Computed values

Q: What does r2SCAN with HSE06 band edges give for substitutional F on the S site (F_{S}) in Zn3SeS2 [Cc, monoclinic] (Wyckoff position 4a at (0.39, 0.25, 0.63), chemical potentials most favourable to the defect)?
A: The formation energy ΔE_f with the Fermi level at the center of the bandgap is 1.02 eV.

Q: What does r2SCAN+rVV10 and r2SCAN give for GaAlSeS [P3m1, trigonal]?
A: The frequency of the strongest IR mode is 363 1/cm, the IR intensity of the most intense mode is 705 km/mol, the summed IR intensity ΣI_IR is 1053 km/mol and the highest polar LO phonon frequency is 445 1/cm.

Task: estimate the r2SCAN with HSE06 band edges result for H in an interstitial position (H_{i}) in BaAgSF [P4/nmm, tetragonal] (growth conditions most conducive to defect formation) (remark: further charges may be stable).
Answer: formation energy ΔE_f with the Fermi level at the center of the bandgap 1.66 eV

Task: estimate the DFT (r2SCAN) result for CsNaOsO4 [I-4, tetragonal] (-0.5% biaxial strain parallel to (100)).
Answer: lowest zone-centre optic mode frequency (negative when imaginary) 71.78 1/cm, average high-frequency dielectric constant 2.462 and long-wavelength refractive index n_∞ averaged over polarisation directions 1.569

Q: What does DFT (r2SCAN) give for Ag5Bi [Cmmm, orthorhombic]?
A: The ρ × λ (worst axis) is 15.2 ×10⁻¹⁶ Ω m².

Q: What does r2SCAN+rVV10 give for P63/mmc La(0001) on Pmn21 Cu3PSe4(010) (remark: this method failed a lab check: work of separation)?
A: The W_sep is 6.00 J m-2.

Task: estimate the hybrid DFT (HSE06) result for a neutral vacancy on the Si sublattice (V_{Si}) in GeSi4O10 [F222, orthorhombic] (supercell size: 30 atoms).
Answer: average outward movement of the atoms coordinating the defect site -0.291 Å and maximum host-atom displacement 1.140 Å

Q: What does r2SCAN+rVV10 give for K3Gd(C2O4)3·3H2O [P-1, triclinic]?
A: The elastic stiffness constant C24 is 1.8 GPa, the elastic stiffness constant C25 is 5.7 GPa, the elastic stiffness constant C26 is 5.0 GPa, the elastic stiffness constant C34 is 3.9 GPa, the elastic stiffness constant C35 is 7.0 GPa and the elastic stiffness constant C36 is 2.6 GPa.

Q: What does SevenNet-0 (machine-learned potential) give for Li2SiTeO6 [R3]?
A: The lowest zone-centre optic mode frequency (negative when imaginary) is 188.4 1/cm.

Task: estimate the DFT (r2SCAN) result for K3NaBe2H8 [P-3m1, trigonal].
Answer: electric field gradient V_zz at Na -0.075 ×10²¹ V/m², electric field gradient asymmetry η at the sodium nucleus 0.00, modulus of the sodium nuclear quadrupole coupling e²Qq/h 0.190 MHz, highest pure quadrupole resonance frequency of sodium 0.095 MHz, electric field gradient V_zz at Be -0.23 ×10²¹ V/m² and electric field gradient asymmetry η at the beryllium nucleus 0.00

Task: estimate the DFT (r2SCAN) result for Co2TiGe [P6_3/mmc, hexagonal].
Answer: plasma frequency 2.08 eV, rms band velocity at the Fermi level 2.46 ×10⁵ m/s, ρλ 30.2 ×10⁻¹⁶ Ω m², minimum plasma energy ħω_p 1.83 eV, maximum Drude plasma frequency 2.19 eV and ρ × λ (best axis) 29.3 ×10⁻¹⁶ Ω m²

Task: estimate the r2SCAN+rVV10 result for a film of cubic InP (100) on tetragonal Cu2ZnSiTe4 (001).
Answer: W_sep 1.37 J m-2, d_min (film–substrate) 2.25 Å and dipole potential step across the interface 0.61 eV

Task: estimate the r2SCAN+U result for K3WF7 [Cm, monoclinic].
Answer: spontaneous magnetization 0.13 T

Q: What does PET-OMat-S (machine-learned potential) give for Ca2Pd2Al [Fdd2, orthorhombic]?
A: The compression modulus is 56 GPa.

Task: estimate the DFT (r2SCAN) result for the Cu2As/GaAs (110) contact.
Answer: interfacial energy 0.57 J m-2

Task: estimate the r2SCAN+D3(BJ) result for an ultrathin sheet of TaNbCSe2 (bilayer, one layer rotated by 180°, Se directly above Nb).
Answer: average DOS within approximately ±0.2 eV of the Fermi level 0.223 states/eV per atom and interlayer binding energy of the bilayer 0.505 J m-2

Task: estimate the r2SCAN+rVV10 result for PbUTe2O8 [P21/c].
Answer: formation energy per atom -1.94 eV/atom

Q: What does DFT (r2SCAN) give for Ge5As4 [P2_1/m, monoclinic]?
A: The atomic volume is 40.7 Å³/atom.

Q: What does DFT (r2SCAN) give for LAO [C2/c, monoclinic]?
A: The distance to the convex hull is 139 meV/atom, the energy of cohesion is 6.69 eV/atom and the density is 4.92 g/cm^3.
In the lab, LaAlO3 (perovskite, R-3c) shows a density of 6.532 g/cm³ (from unit-cell volume).

Task: estimate the r2SCAN+rVV10 result for C4H14Al2N2O10P2 [P2_1/c, monoclinic].
Answer: N root mean square displacement (1D RMSD) at 0 K 0.062 Å, H root mean square displacement (1D RMSD) at 0 K 0.132 Å, Al root mean square displacement (1D RMSD) at 0 K 0.045 Å, C root mean square displacement (1D RMSD) at 0 K 0.068 Å, P root mean square displacement (1D RMSD) at 0 K 0.042 Å and O root mean square displacement (1D RMSD) at 0 K 0.061 Å

Task: estimate the r2SCAN+rVV10 shifted to the HSE06 gap result for KAlTe2 [I4/mcm, tetragonal].
Answer: n(0) 2.44, ε_∞ 5.97, n(589 nm) 2.62, birefringence Δn at long wavelengths 0.209, birefringence (λ = 589 nm) 0.260 and energy at which direct absorption first reaches 1 per micrometre 3.24 eV

Q: What does optB88-vdW give for Na2CaHfTe4 [P2/m, monoclinic]?
A: The formation energy per atom is -1.18 eV/atom.

Task: estimate the DFT (r2SCAN) result for YAuSb [P63/mmc].
Answer: number of 4d electrons per yttrium atom in filled states 2.1, DOS-weighted average of E − E_F over occupied Y 4d states -3.41 eV, number of 5d electrons per gold atom in filled states 9.6, DOS-weighted average of E − E_F over occupied Au 5d states -5.79 eV, number of 5s electrons per antimony atom in filled states 1.6 and DOS-weighted average of E − E_F over occupied Sb 5s states -10.57 eV

Q: What does DFT (r2SCAN) give for the 193Ir Mössbauer spectrum of Sr3Ir2Ge2 [Pbcm]?
A: The Ir IS vs. Ir metal is 0.55 mm/s.

Task: estimate the DFT (r2SCAN) result for Co5Ni4Ir [P1, triclinic].
Answer: elastic shear modulus 93.0 GPa, Young's modulus (Y) 246 GPa, Poisson's coefficient ν 0.32, density 10.8 g/cm^3, bulk modulus of elasticity 230 GPa and universal anisotropic index 0.38

Task: estimate the r2SCAN+U+rVV10 result for Cs2NaNiBr6 [P-3m1, trigonal].
Answer: spontaneous magnetization 0.037 T and degree of spin polarisation at the Fermi energy 96 %

Q: What does DFT (r2SCAN) give for RbK2Zn2F7 [I4/mmm, tetragonal] (T/K = 300)?
A: The wavenumber below which modes carry 50% of the heat in a polycrystal with 100 nm grains is 69 1/cm and the wavenumber below which modes carry 90% of the heat in a polycrystal with 100 nm grains is 243 1/cm.

Q: What does r2SCAN+U give for Ba3Zr2VO9 [C2/m, monoclinic] (T/K = 600)?
A: The phonon frequency at which cumulative κ_lat reaches 50% of the total is 79 1/cm and the phonon frequency at which cumulative κ_lat reaches 90% of the total is 275 1/cm.

Task: estimate the DFT (r2SCAN) result for Ho4CoCd [F-43m].
Answer: intensity reflection coefficient at 450 nm 60 %, intensity reflection coefficient at 550 nm 53 %, intensity reflection coefficient at 633 nm 52 % and intensity reflection coefficient at 650 nm 54 %

Task: estimate the DFT (r2SCAN) result for Ba2BiHfO6 [I4/m].
Answer: colour parameter L* 50, a* (CIELAB colour) -13, color parameter b* 21 and C* 25

Q: What does r2SCAN+rVV10 give for CaMn2Bi2 [P-3m1, trigonal]?
A: The Ca root mean square displacement (1D RMSD) at 0 K is 0.057 Å, the Mn root mean square displacement (1D RMSD) at 0 K is 0.051 Å and the Bi root mean square displacement (1D RMSD) at 0 K is 0.037 Å.

Q: What does DFT (r2SCAN) give for Zr4In3Al [P4/mmm, tetragonal]?
A: The compression modulus is 103 GPa.